First-principles data

DyCo6Ge6 (P6/mmm) | DFT (r2SCAN) | net magnetic moment excluding 4f moments: 0.00 μB per formula unit
Tb2FeSi2 (C2/m) | DFT (r2SCAN) | net magnetic moment excluding 4f moments: 0.00 μB per formula unit
BaNdCo2O5 (P4/mmm) | r2SCAN+U | net magnetic moment excluding 4f moments: 0.00 μB per formula unit
NdYBr5 (P2_1/m) | r2SCAN+rVV10 | net magnetic moment excluding 4f moments: 0.00 μB per formula unit